Simulation summary

compound & space group & case & theory & remark & result \\
\hline
CuHg2AlS4 & I-4, #82 & Al antisite on the Cu site & HSE06 & further charges may be stable & charge-state transition level (2+/+) referenced to the VBM 1.30 eV; charge-state transition level (2+/+) under the CBM 0.03 eV; charge-state transition level (+/0) referenced to the VBM 1.33 eV; charge-state transition level (+/0) under the CBM 0.00 eV \\
GaAlP2 & P-4m2, #115 & Al self-interstitial & HSE06 & further charges may be stable & charge-state transition level (+/0) referenced to the VBM 2.22 eV; charge-state transition level (+/0) under the CBM 0.07 eV \\